First-principles data

compound & symmetry & theory & remark & result \\
\hline
NbPtCu$_2$ & P4/mmm & r²SCAN & - & unit cell volume 57.66 Å³; number of atoms in the cell 4 \\
K$_2$Co(NO$_2$)$_2$Cl$_2$ & P$\bar{1}$ & r2SCAN+U & - & volume of the unit cell (11 atoms) 204.8 Å³ \\
ordered Ti$_{0.5}$Zr$_{0.5}$Si$_2$ & Pm & SevenNet-l3i5 (machine-learned potential) & - & cell volume (6 atoms) 93.14 Å³ \\
IrCo$_3$Si$_4$ & R3 & GFN1-xTB (tight binding) & - & cell volume V (hexagonal axes) 296.5 Å³; number of formula units Z 3 \\
Zr4As3O & Cmmm & r²SCAN & - & unit-cell volume (Z = 2) 294.2 Å³; volume per atom 18.39 Å³ \\
BaAgPO$_4$ & P$\bar{4}$2c & r²SCAN & - & cell volume V (Z = 2) 274.8 Å³ \\
YTiNb & P2$_1$/m & r²SCAN & - & unit cell volume (48 atoms) 1092 Å³ \\
Pt5ZnTe & P4/mmm & r²SCAN & - & unit cell volume 117.9 Å³; number of formula units Z 1 \\
Ag$_2$CuAl$_3$ & Pm & DFT-LDA & - & unit cell volume (Z = 1) 89.28 Å³ \\
Ga$_2$AlInP$_4$ & Cm & r²SCAN & - & unit-cell volume 349.7 Å³; number of atoms in the cell 16; volume per atom 21.85 Å³ \\
Ni$_2$HfGa & Fm$\bar{3}$m & r²SCAN & - & unit cell volume (16 atoms) 218.6 Å³ \\
NiAg & Pmma & r²SCAN & doubtful & unit cell volume 55.62 Å³; number of formula units Z 2 \\
Ta2Se5 & Cmmm & GGA-PBE & - & cell volume 401.9 Å³; number of formula units Z 2; volume per atom 28.71 Å³ \\
Cs$_2$Sn$_2$O$_3$ & R$\bar{3}$m & r²SCAN & - & unit cell volume (hexagonal axes) 551.2 Å³; number of formula units Z 3 \\
WCr4Ir & F-43m & r²SCAN & - & unit cell volume (Z = 4) 300.0 Å³ \\
ordered CdSe$_{0.75}$Te$_{0.25}$ & Cm & WC & - & volume of the unit cell (16 atoms) 482.0 Å³ \\